First-principles data

## F<sub>2</sub>OTi in P4/mmm, tetragonal
r²SCAN with spin–orbit coupling results
valence-band spin splitting: 0.00 meV
spin-splitting parameter α of the valence band: 0.00 eV Å
SOC-induced conduction-band spin splitting: 0.00 meV
CB spin-splitting coefficient α: 0.00 eV Å